First-principles data

Compound  Space group  Theory  Conventional cell volume (hexagonal axes) [Å³]  Number of formula units Z  Volume per atom [Å³]
TlNa4Cl4Br  #166  PBEsol  734.9  3  24.50